Calculated properties

Within PBE+D3(BJ), ZnSe (space group P4/nmm) is found to have a unit cell volume of 85.55 Å³ and a number of atoms in the cell of 4.

Within PBEsol, Al2Ga2CdZn3Ca2 (space group C2) is found to have a unit cell volume of 387.4 Å³ and a number of formula units Z of 2.

Zn5CdSe3Te3 (space group P3m1) was studied in PBEsol, where its unit cell volume equals 312.2 Å³ and its number of atoms in the cell equals 12.

CdMnS2 (space group P3m1) was studied in PBE, where its unit cell volume (4 atoms) equals 96.03 Å³.

Within PBEsol, half-Heusler CoTiAs is found to have a cell volume (Z = 4) of 169.8 Å³.

FeNb2 (space group P-3m1) was studied in MACE-MPA-0 (machine-learned potential), where its cell volume V equals 94.90 Å³ and its number of formula units Z equals 2.

Within HSE06, Zn4Ag4Li (space group I4/mmm) is found to have a volume of the conventional unit cell (18 atoms) of 285.7 Å³.

Rb3SnSb3 (space group Cm) was studied in r2SCAN+rVV10, where its unit cell volume equals 565.6 Å³ and its number of formula units Z equals 2.

Within LDA, CoTeI (space group Pmmn) is found to have a cell volume V of 150.4 Å³ and a number of formula units Z of 2.

Os2HfSc (space group Fm-3m) was studied in PBEsol, where its volume of the conventional unit cell equals 261.8 Å³ and its number of atoms in the cell equals 16.

Within PBEsol, AgPt (space group P4/nmm) is found to have a cell volume (Z = 2) of 62.89 Å³.

Within HSE06, LaSnO (space group P4/nmm) is found to have a unit cell volume (Z = 2) of 139.9 Å³.

Pt8Pd (space group I4/mmm) was studied in r2SCAN, where its volume of the conventional unit cell equals 274.9 Å³, its number of atoms in the cell equals 18 and its volume per atom equals 15.27 Å³.

K2CoBr4 (space group P21/m) was studied in r2SCAN+U, where its unit-cell volume equals 471.0 Å³ and its number of atoms in the cell equals 14.

Within MACE-MPA-0+D3(BJ) (machine-learned potential), SiP2O7 (space group P2_1/c) is found to have a cell volume (20 atoms) of 191.5 Å³.

IrMn2O4 (space group P2/m) was studied in PBEsol, where its volume of the unit cell equals 75.49 Å³, its number of formula units Z equals 1 and its volume per atom equals 10.78 Å³.